DFT results

Task: estimate the r²SCAN result for ZnPtO3 (zinc platinum oxide) (space group R-3).
Answer: unit cell volume (hexagonal axes) 325.5 Å³ and number of atoms in the cell 30

Q: What does rev-vdW-DF2 give for O1-CoO2 (space group P-3m1)?
A: The unit cell volume is 28.53 Å³, the number of formula units Z is 1 and the volume per atom is 9.510 Å³.

Q: What does r2SCAN+rVV10 give for C6H16Cu2N2O12 (space group P-1)?
A: The unit cell volume is 329.8 Å³ and the number of atoms in the cell is 38.

Task: estimate the DFT-LDA result for Pd2ZnIn intermetallic (space group Fm-3m).
Answer: unit cell volume 240.0 Å³, number of atoms in the cell 16 and volume per atom 15.00 Å³

Task: estimate the r²SCAN result for AgBr (silver bromide) (space group P42/mnm).
Answer: unit cell volume (8 atoms) 250.6 Å³

Q: What does r2SCAN+U give for TlBa2Cr2F11 (space group I4/mmm)?
A: The unit cell volume (32 atoms) is 534.4 Å³.

Task: estimate the GGA-PBEsol result for W3Mo2 intermetallic (space group Fmmm).
Answer: unit cell volume 311.7 Å³, number of formula units Z 4 and volume per atom 15.58 Å³

Q: What does GGA-PBEsol give for AuLi2 intermetallic (space group Immm) (remark: doubtful)?
A: The unit cell volume is 88.86 Å³ and the number of formula units Z is 2.

Task: estimate the r²SCAN result for In5N2As3 (space group R3m).
Answer: unit cell volume (hexagonal axes, Z = 3) 686.8 Å³

Q: What does PET-OMat-S (machine-learned potential) give for InGa5N3Sb3 (space group Cm)?
A: The unit cell volume (Z = 2) is 509.1 Å³.

Task: estimate the GGA-PBEsol result for Li2MgPb intermetallic (space group P63/mmc).
Answer: unit cell volume (8 atoms) 176.6 Å³

Task: estimate the SevenNet-0 (machine-learned potential) result for Sc2PCl (space group Fmmm) (remark: doubtful: it relaxed to a cell whose proportions differ from the given one's by over 8%).
Answer: unit cell volume 645.8 Å³ and number of formula units Z 8

Q: What does MACE-MPA-0 (machine-learned potential) give for Sc2Ga intermetallic (space group I4/mmm)?
A: The unit cell volume is 127.8 Å³, the number of atoms in the cell is 6 and the volume per atom is 21.31 Å³.

Q: What does PBE+U give for Cs2SnCoO3 (cesium tin cobalt oxide) (space group Pnma)?
A: The unit cell volume is 744.2 Å³, the number of atoms in the cell is 28 and the volume per atom is 26.58 Å³.

Task: estimate the DFT-LDA result for orthorhombic BeSiN2 (space group Pna21).
Answer: unit cell volume (Z = 4) 130.2 Å³ and volume per atom 8.140 Å³

Q: What does r2SCAN+rVV10 give for LaYHfSe5 (lanthanum yttrium hafnium selenide) (space group P21/m)?
A: The unit cell volume is 419.8 Å³ and the number of formula units Z is 2.

Q: What does r²SCAN give for Ni8Cu intermetallic (space group I4/mmm)?
A: The unit cell volume (18 atoms) is 190.8 Å³.

Q: What does r2SCAN+D3(BJ) give for BiAgSb2Te4 (space group Fmmm)?
A: The unit cell volume (32 atoms) is 955.3 Å³.

Task: estimate the EAM (force field) result for CuPt intermetallic (space group P4/nmm).
Answer: unit cell volume (Z = 2) 52.14 Å³

Task: estimate the r²SCAN result for Ta27ScAs18S18 (space group Cm).
Answer: unit cell volume 2353 Å³ and number of formula units Z 2

Task: estimate the AM05 result for RuAl2 intermetallic (space group I4/mmm).
Answer: unit cell volume 81.90 Å³, number of formula units Z 2 and volume per atom 13.65 Å³

Task: estimate the DFT-LDA result for ordered MoS1.5Se0.5 (space group P3m1).
Answer: unit cell volume 103.2 Å³ and number of atoms in the cell 6

Task: estimate the r²SCAN result for HfGa intermetallic (space group P4/mmm).
Answer: unit cell volume 36.10 Å³ and number of atoms in the cell 2

Task: estimate the r2SCAN+rVV10 result for Sr4AuHg3 intermetallic (space group Pmm2).
Answer: unit cell volume 253.7 Å³, number of atoms in the cell 8 and volume per atom 31.72 Å³

Q: What does r²SCAN give for HfAuAl intermetallic (space group R3m)?
A: The unit cell volume (hexagonal axes, Z = 18) is 1035 Å³ and the volume per atom is 19.16 Å³.

Task: estimate the r²SCAN result for Ca2MgC3O9 (space group C2).
Answer: unit cell volume 693.6 Å³, number of atoms in the cell 60 and volume per atom 11.56 Å³

Task: estimate the PET-OMAD-S (machine-learned potential) result for CaMg2Sb2 (calcium magnesium antimonide) (space group P-3m1).
Answer: unit cell volume (5 atoms) 138.4 Å³ and volume per atom 27.69 Å³

Q: What does r²SCAN give for CdZnCu2Pt4Sc8 (space group P2/m)?
A: The unit cell volume is 287.5 Å³, the number of formula units Z is 1 and the volume per atom is 17.97 Å³.

Task: estimate the HSE result for scheelite-type SrMoO4 (space group I41/a).
Answer: unit cell volume 355.2 Å³ and number of formula units Z 4

Q: What does r²SCAN give for NdPd2Si (neodymium palladium silicide) (space group Pnma)?
A: The unit cell volume (Z = 4) is 296.0 Å³.

Task: estimate the r2SCAN+U result for LuVWO6 (lutetium vanadium tungsten oxide) (space group Pna21).
Answer: unit cell volume (36 atoms) 408.2 Å³

Task: estimate the GGA-PBE result for Ta3HfC2As2 (space group P3m1).
Answer: unit cell volume (8 atoms) 118.8 Å³